{"compound": "triclinic AlCu₄Ga₃Se₈", "space_group": "P1, No. 1", "method": "r²SCAN", "electron mass (at 33° from the normal to the ac plane) [m_e]": 0.11, "electron mass (at 28° from the normal to the ab plane) [m_e]": 0.12, "electron mass (at 11° from a) [m_e]": 0.12}
{"compound": "monoclinic Cl₆Co₂Pb", "space_group": "C2/m, No. 12", "method": "r²SCAN+U+rVV10", "electron mass (along b) [m_e]": 6.2, "electron mass (at 3° from a) [m_e]": 20}